DFT-r2SCAN gives Ce$_{2}$Mo$_{3}$O$_{12}$ (space group C2/c) a conventional cell volume (Z = 4) of 1010 Å³.
DFT-PBEsol gives Ba2SSe (space group R-3m) a volume of the unit cell (hexagonal axes) of 400.5 Å³ and a number of atoms in the cell of 12.